First-principles data

At the r2SCAN+rVV10 level, rubidium cadmium gallium antimonide (Rb2CdGaSb2) (Ibam) shows a lightness in the CIE L*a*b* color space of 71, a CIELAB a* (+ red, − green) of 3, a CIELAB b* of -2 and a colour coordinate C* (CIELAB) of 4. According to r2SCAN with HSE06 band edges, a nitrogen substitutional on oxygen (NO) in rubidium yttrium oxide (RbYO2) (R-3m) (in the growth environment that most promotes this defect) has a formation energy in the +2 charge state with the Fermi level at the valence band maximum of 0.19 eV, a formation energy in the +1 charge state with the Fermi level at the valence band maximum of 0.86 eV, a formation energy in the 0 charge state with the Fermi level at the valence band maximum of 2.28 eV and a formation energy in the -1 charge state with the Fermi level at the valence band maximum of 4.77 eV. According to r2SCAN with HSE06 band edges, antimony on the oxygen site (SbO) in Sr3SbBO3 (P63/mmc) has a zero-phonon transition energy for hole capture by the q = -1 defect of 1.92 eV, a Franck–Condon shift for hole capture at charge -1 of 0.50 eV, a mean energy of the phonons coupled to hole capture by a centre of charge -1 of 35 meV, a lower bound on the HR factor for hole capture at charge -1 of 14.4, a classical activation energy for non-radiative capture of a hole by the defect with charge -1 of 1.01 eV and a photoluminescence peak energy for radiative recombination of a valence-band hole with the defect in charge state -1 of 1.42 eV. According to DFT-r2SCAN, lithium silver plutonium oxide (Li2Ag3PuO6) (C2/m) has a mean onsite force constant of the lithium atoms of 49 N/m, a mean onsite force constant of the silver atoms of 135 N/m, a mean onsite force constant of the plutonium atoms of 733 N/m and a mean onsite force constant of the oxygen atoms of 169 N/m. According to rigid-ion Morse (force field), tetragonal BaTiO3 (P4mm) (+2.4% uniaxial strain along [110]) (remark: doubtful) has an energy relative to the unstrained structure of 5.027 meV per atom and an axial stress under uniaxial loading (tensile positive) of 5.156 GPa. At the DFT-HSE06 level, a scandium substitutional on zirconium (ScZr) in zirconium oxide (ZrO2) (Pca21) shows a (+/-) CTL above the VBM of 1.07 eV and a (+/-) CTL below the CBM of 4.43 eV. According to DFT-r2SCAN, the Ni-Pt-Ga compound NiPtGa (Pnma) has a 4p orbital population per Ga atom (occupied states) of 2.3 and a band center ε_4p − EF of occupied Ga states of -4.47 eV. At the r2SCAN+rVV10 level, V (100) on LaSe (100) shows a work of separation W_sep of 1.91 J m-2, a shortest nearest-neighbour distance across the interface of 2.62 Å and a work function difference (film minus the substrate) of 1.40 eV. According to DFT-r2SCAN, KCu4S3 (P4/mmm) has a mean phonon frequency ⟨ω⟩ for K atoms of 106 cm^-1, a mean phonon frequency ⟨ω⟩ for Cu atoms of 101 cm^-1 and a mean phonon frequency ⟨ω⟩ for S atoms of 231 cm^-1. At the r2SCAN+rVV10 with HSE06 band edges level, NbAs2 (001)/MgGeO3 (010) (remark: this method failed a lab check: a barrier's change between two metals on one substrate) shows a Schottky barrier Φn of 0.264 eV and a Schottky barrier Φp of 4.32 eV. According to DFT-r2SCAN, barium lead osmium oxide (Ba2PbOsO6) (P-1) has a density of electronic states at εF of 0.37 per eV per atom. At the AMSET without the carriers' screening of phonons (r2SCAN's bands fitted to HSE06's, with spin-orbit coupling) level, AgCd2AlSe2S2 (Cm) shows an n-type carrier mobility at 600 K computed with AMSET of 59 cm²/(V s), a maximum n-type power factor at 600 K (AMSET) of 3.5 μW/(cm K²), an AMSET thermopower at n = 10¹⁹ cm⁻³ and T = 600 K of -201 uV/K, a peak n-type ZT at 600 K with an assumed lattice thermal conductivity of 0.18, an AMSET electron mobility along the second-best axis at 600 K of 58 cm²/(V s) and an intrinsic electron–polar-phonon scattering rate at 600 K of 120.9 per ps. According to DFT-r2SCAN, ScPaHf23Si7O64 (P1) has a ΔHf of -3.61 eV atom⁻¹. According to DFT-HSE06, a neutral Au vacancy in Hf5Fe2Au (I4/mcm) (32-atom cell) has a density of states within about 0.4 eV of the Fermi energy of 0.634 states/eV per atom. According to DFT-PBEsol, aluminum indium nitride (Al6In2N) (Fm-3m) has a V/N of 16.8 Å3/atom. At the DFT-r2SCAN level, lawsonite (CaAl2Si2O7(OH)2·H2O) (Pnma) shows a hole effective mass along the b axis of 1.5 m_0, a mh* along c of 2.9 m_0 and a hole effective mass along a of 44 m_0. At the DFT-r2SCAN level, Rh4Cu5 (I4/mmm) shows a spin polarization at the Fermi level of 13 %. According to DFT-r2SCAN, scandium aluminum fluoride (ScAl2F9) (P-3m1) has a V/N of 13.1 Å3/atom. At the DFT-r2SCAN level, the Ca-Pd-In compound CaPdIn4 (Pmma) shows a V/N of 23.7 Å3/atom. According to DFT-r2SCAN, radium lead fluoride (RaPbF6) (R-3) has a 15 component of the elastic stiffness tensor in Voigt notation of -0.5 GPa. At the r2SCAN + spin-orbit coupling level, conduction-band electrons in rubidium scandium telluride (RbSc5Te8) (C2/m) (remark: The undoped crystal's own electrons and holes change the coefficient by 10 μV/K or more up to 10¹⁹ per cm³ at 600 K and up to 10²⁰ at 900 K, and the second set's often at heavier doping and lower temperature too. Those values, of which some even have their sign reversed, hang on the gap, and on giving electrons and holes the same relaxation time. r2SCAN usually makes a gap too narrow. HSE06 gives these bands a gap of 0.71 eV) shows a Seebeck coefficient at room temperature and a carrier concentration of 1e+18 cm⁻³ of -568 uV/K, a Seebeck coefficient at room temperature and a carrier concentration of 1e+19 cm⁻³ of -371 uV/K, a Seebeck coefficient at room temperature and a carrier concentration of 1e+20 cm⁻³ of -184 uV/K and a Seebeck coefficient at room temperature and a carrier concentration of 1e+21 cm⁻³ of -48 uV/K. According to DFT-r2SCAN, potassium lithium copper fluoride (K3Li2CuF9) (P-3m1) has a ΔHf of -2.56 eV atom⁻¹. According to HSE06+BSE, K3TeO4F (P-43m) has a binding energy of the first direct exciton of 2.704 eV and a photon energy of the first optically allowed exciton resonance of 3.527 eV. At the DFT-r2SCAN level, BaSr2Ca10 (Fmmm) shows a slope of ln(magnetic moment) vs. ln(volume) of 0.49 and a bulk modulus of elasticity of 14.3 GPa.